Calculated properties

- Fe3Pt2Ni (P4/mmm): DFT-LDA (remark: not the ground state) net moment 9.96 μB/formula unit
- monoclinic Ir1 La2 O6 Sr1 (P21/c): r²SCAN total magnetic moment 0.00 μB/formula unit
- CrMnAs2 (Pmc21): GGA-PBEsol magnetic moment 3.02 μB per formula unit
- rhombohedral Ni1 O6 Sr2 Zr1 (R-3): r2SCAN+U net magnetic moment 0.00 μB/formula unit
- tetragonal Cd1 Na2 O2 (I4/mmm): r²SCAN magnetic moment 0.00 μB per formula unit
- monoclinic Cl1 O1 V1 (P2/c): DFT-LDA total spin moment per formula unit 0.00 μB
- orthorhombic Be1 Ni4 Si3 Sr1 (Cmcm): r²SCAN net moment per formula unit 0.00 μB
- monoclinic Au2 S4 Sc2 Sn1 (C2/m): r2SCAN+rVV10 magnetic moment 0.00 μB per formula unit
- trigonal C3 Si3 Sn2 Ti2 (P3m1): GGA-PBE (remark: another spin order may be lower) net moment per formula unit 0.75 μB
- rhombohedral Gd2 Zn17 (R-3m): GGA-PBE (remark: other calculations of this phase find no net moment) net moment per formula unit 14.13 μB
- Pt3Ir2Co5 (P3m1): v2-sregTM (remark: another spin order may be lower) net moment m per formula unit 10.47 Bohr magnetons
- orthorhombic Ag1 Co1 In1 Pd1 (Pmmm): HSE (remark: another spin order may be lower) total spin moment per formula unit 1.93 μB
- hexagonal Ge3 Nb2 Ti3 (P63/mcm): r²SCAN magnetic moment per formula unit 0.00 μB
- Cr2CN (P63/mmc): r²SCAN magnetic moment 0.00 μB/formula unit
- cubic Ni1 Ti3 (Pm-3n): GGA-PBE net moment 0.00 μB/formula unit
- monoclinic Cr3 Li1 O8 (C2/m): HSE total magnetic moment 0.00 μB/formula unit
- trigonal Au2 Ca4 Se3 (P-3m1): r²SCAN total spin moment 0.00 μB/formula unit
- hexagonal B4 Li1 V1 (P6/mmm): r²SCAN total spin moment 0.00 μB/formula unit
- trigonal Mo1 Nb2 S8 Zr1 (P3m1): DFT-LDA magnetic moment 0.00 μB per formula unit
- rhombohedral Ba2 La1 O6 Sb1 (R-3): HSE total spin moment 0.00 μB per formula unit
- tetragonal Cd1 Mg3 S4 (I-42m): HSEsol total spin moment per formula unit 0.00 μB
- monoclinic Mn4 P3 (C2/m): r²SCAN (remark: other calculations of this phase find no net moment) total spin moment per formula unit 11.22 μB
- cubic Be2 Ni1 Os1 (Fm-3m): r²SCAN net moment 0.00 μB/formula unit
- cubic Gd1 Li1 Sn1 (F-43m): GGA-PBE net magnetic moment 0.00 μB per formula unit
- rhombohedral Al1 Ga1 Sb2 (R3m): r²SCAN net moment per formula unit 0.00 μB
- CuAlSbCl (Pmm2): HSE net moment 0.00 μB/formula unit
- rhombohedral Cd4 Sn3 (R-3m): r²SCAN total magnetic moment 0.00 μB per formula unit
- FeCo2Pt (P4/mmm): r²SCAN magnetic moment 7.2 μB/formula unit
- Fe6Zn (Fmmm): r²SCAN (remark: the magnetic order is undecided) net magnetic moment 0.00 μB/formula unit
- rhombohedral Al1 H6 Nd1 (R-3m): HSEsol (remark: not the ground state) net magnetic moment 3.00 μB/formula unit
- monoclinic H2 Na1 O4 V1 (Pc): r²SCAN magnetic moment per formula unit 0.00 μB
- tetragonal Ge1 Ni6 Te2 (I4mm): r²SCAN (remark: the magnetic order is undecided) total magnetic moment per formula unit 0.26 μB